PBEsol run on orthorhombic Cs4Au2BiP [Amm2] finished: unit cell volume = 611.0 Å³, number of atoms in the cell = 16
r²SCAN run on ScAu2 [I4/mmm] finished: unit cell volume = 110.2 Å³, number of formula units Z = 2
rev-vdW-DF2 run on Mg2TaAlB8 [P6/mmm] finished: unit cell volume = 110.8 Å³, number of formula units Z = 1
N12 run on chalcopyrite AgAlS2 [I-42d] finished: unit cell volume = 329.5 Å³, number of formula units Z = 4
r²SCAN run on Ti2ZnN MAX phase finished: unit cell volume = 104.8 Å³, number of formula units Z = 2
r²SCAN+rVV10 run on rhombohedral CaTiCl6 [R-3] finished: unit cell volume (hexagonal axes) = 587.0 Å³, number of formula units Z = 3
PET-OMat-S (machine-learned potential) run on Ti3In5 [Pmmm] finished: unit cell volume (8 atoms) = 162.9 Å³
PBEsol run on rhombohedral GaAl4N2As3 [R3m] finished: unit cell volume (hexagonal axes) = 522.5 Å³, number of atoms in the cell = 30
r²SCAN run on orthorhombic gallium niobate (GaNbO4) [Pnc2] finished: unit cell volume = 128.1 Å³, number of formula units Z = 2
optB86b-vdW run on Ba4Te3S [Pm-3m] finished: unit cell volume (8 atoms) = 322.4 Å³, volume per atom = 40.30 Å³
r²SCAN+U run on Li2CrO2 [Immm] finished: unit cell volume (Z = 2) = 100.5 Å³
SCAN+rVV10 run on tetragonal CaMg6Y [P4/mmm] finished: unit cell volume (Z = 1) = 206.7 Å³
LDA run on TiS3 [Cmcm] finished: unit cell volume = 279.1 Å³, number of atoms in the cell = 16
LDA run on trigonal Mo4STe7 [P3m1] finished: unit cell volume = 272.9 Å³, number of atoms in the cell = 12, volume per atom = 22.74 Å³
r²SCAN+rVV10 run on cubic V6RuCo [Pm-3] finished: unit cell volume (8 atoms) = 102.1 Å³
r²SCAN run on monoclinic Ba5SrAuScHf2Ti2O18 [Cm] finished: unit cell volume (60 atoms) = 847.2 Å³, volume per atom = 14.12 Å³